{"formula": "BaAl2AgSi", "sg": "No. 107", "xc": "PET-OMAD-S (machine-learned potential)", "volume of the conventional unit cell (Z = 2) [Å³]": 215.8}